Q: What does r2SCAN+rVV10 give for RbSrBi in P4/nmm?
A: The magnetic moment per formula unit is 0.00 μB.

Task: estimate the r²SCAN result for Mg2HgCdS4 in I-42m.
Answer: total magnetic moment 0.00 μB per formula unit

Q: What does r2SCAN+U+rVV10 give for YCoTiI7 in P-3 (remark: the magnetic order is undecided)?
A: The total spin moment is 0.00 μB/formula unit.

Task: estimate the r2SCAN+rVV10 result for BaMgGa2 in I41/amd.
Answer: total spin moment 0.00 μB per formula unit

Q: What does HISS give for Hg4MnSe2Te3 in Imm2 (remark: not the ground state)?
A: The magnetic moment is 5.0 μB/formula unit.

Task: estimate the r²SCAN result for Ta2MoFe in P4/mmm (remark: other calculations of this phase find no net moment).
Answer: net magnetic moment 0.98 μB/formula unit

Q: What does r²SCAN give for zirconium nitride fluoride in P21/c?
A: The magnetic moment is 0.00 μB per formula unit.

Task: estimate the r²SCAN result for Sc6(CN2)3N4 in C2/m.
Answer: magnetic moment per formula unit 0.00 μB

Task: estimate the r²SCAN result for KNaAmTaO5 in P4/nmm.
Answer: total magnetic moment 0.00 μB/formula unit

Q: What does r2SCAN+U give for NiScO3 in Cmcm?
A: The magnetic moment is 0.00 μB/formula unit.

Q: What does GGA-PBE give for ScCo2In in Fm-3m?
A: The magnetic moment per formula unit is 0.00 μB.

Task: estimate the r²SCAN result for Li3OF in R-3m.
Answer: total magnetic moment per formula unit 0.00 μB